r2SCAN+rVV10 predicts that FeSbSe (P2₁/c, No. 14) has a unit cell volume of 213.3 Å³, a number of formula units Z of 4 and a volume per atom of 17.77 Å³.
HSE06+D3 gives C₁₀H₆Te₂ (P1̄, No. 2) a unit cell volume of 474.6 Å³ and a number of formula units Z of 2.
GFN1-xTB (tight binding) predicts that Si₃GeSn₂ (I4̄m2, No. 119) has a unit cell volume (12 atoms) of 308.9 Å³ and a volume per atom of 25.75 Å³.
r2SCAN+U gives ilmenite-type MnVO₃ (P1̄, No. 2) a unit cell volume of 106.1 Å³ and a number of formula units Z of 2.
HSE gives MgZr₃Ir₂NiIn₂ (Amm2, No. 38) a unit cell volume (18 atoms) of 327.0 Å³ and a volume per atom of 18.17 Å³.
r2SCAN+rVV10 predicts that BBO (BaB₂O₄) (Pbcn, No. 60) has a unit cell volume (28 atoms) of 387.0 Å³.
r²SCAN gives In₄SbSe₃ (I4/mmm, No. 139) a unit cell volume (Z = 2) of 413.3 Å³.
GFN1-xTB (tight binding) gives TiGe₃C₄ (R3m, No. 160) a unit cell volume (hexagonal axes) of 292.2 Å³ and a number of atoms in the cell of 24.
rVV10 predicts that MoZrSeTe3 (P3m1) has a unit cell volume (Z = 2) of 332.1 Å³.
GGA-PBEsol gives fcc gold a unit cell volume (4 atoms) of 68.01 Å³.
PET-OMat-S (machine-learned potential) predicts that Zr₂VAl₃ (R3̄m, No. 166) has a unit cell volume (hexagonal axes) of 320.2 Å³ and a number of formula units Z of 3.
r2SCAN+rVV10 predicts that GePtO4 (I41md) has a unit cell volume of 240.9 Å³ and a number of formula units Z of 4.